Computed values

Calculations on ZrPdF₆ (space group R3̄) (T/K = 300) with r²SCAN yield a percentage ratio of third-order to harmonic forces under classical thermal sampling of 22, a percentage contribution of four-phonon processes to the scattering of heat-carrying phonons of 23 and a percentage of κ_lat carried by phonon coherences of 10.
Calculations on a gallium substitutional next to interstitial lithium in diamond cubic Si with HSE yield a μ_spin(q = 0) of 0 μB.
With r2SCAN+rVV10, we obtain for Na6CaBr8 (space group Fm-3m) an average volume per atom of 27 Å3/atom.
With LAK, we obtain for Pb₄CaS₅ (space group Immm) (remark: doubtful: it includes the strain energy of another functional's geometry) an E_f of -1.1 eV per atom.
With r²SCAN, we obtain for ReAcK₂N₄ (space group I4̄) an EFG Vzz (N) of 1.68 ×10²¹ V/m², a (Vxx − Vyy)/Vzz at the N site of 0.40, a magnitude of e²qQ/h at the N site of 0.830 MHz and a highest ν_NQR(N) of 0.707 MHz.
In experiments on CuScSi (P-62m), the density is 4.85 g/cm³ (Fe2P type, X-ray density, X-ray powder diffraction). Calculations on CuScSi (space group P6̄2m) with r²SCAN yield an elastic shear modulus of 83.4 GPa, a Young's modulus (Y) of 203 GPa, a Poisson ratio (ν) of 0.22, a theoretical density of 4.90 g/cm³, a bulk modulus (K) of 120 GPa and a universal anisotropy index A^U of 0.15.
With r²SCAN, we obtain for Zn₂Au₅Pd₄ (space group P2/m) a D(EF) with spin-orbit interaction of 0.28 per eV per atom.
Calculations on ThCd2Pb (space group P4/mmm) with r²SCAN yield an average QTAIM charge of Th of 1.47 e, an average QTAIM charge of Cd of -0.35 e and an average QTAIM charge of Pb of -0.77 e.
Calculations on Fe₄O₉P₂ (space group P2₁/c) with HSE yield a largest unsigned sphere-projected magnetic moment among iron sites of 3.50 μB.
Calculations on GaZn₂LiS₄ (space group I4̄2m) (P = 5 GPa) with r²SCAN yield an a of 5.325 Å, a cell length c of 10.37 Å, a theoretical density of 3.792 g/cm³, an average nearest-neighbor distance of 2.268 Å, a shortest bond length from S to its first coordination sphere of 2.250 Å and a longest S bond length in the first coordination shell of 2.308 Å.
With r2SCAN+rVV10, we obtain for MoOCl4 (space group P-1) a n(Mo 4d) per atom summed over filled states of 3.8, an occupied Mo 4d band center relative to the valence band maximum of -3.99 eV, a n(O 2p) per atom summed over filled states of 4.3, an occupied O 2p band center relative to the valence band maximum of -3.67 eV, a n(Cl 3p) per atom summed over filled states of 5.2 and an occupied Cl 3p band center relative to the valence band maximum of -1.65 eV.
With r2SCAN+rVV10, we obtain for Cu₃Y₇Te₁₂ (space group P1) a valence-band hole effective mass at an angle of 4° to c of 0.44 m_e, a hole effective mass at 17° from the b axis of 0.55 m_e and a valence-band hole effective mass at an angle of 17° to the reciprocal axis a* of 0.56 m_e.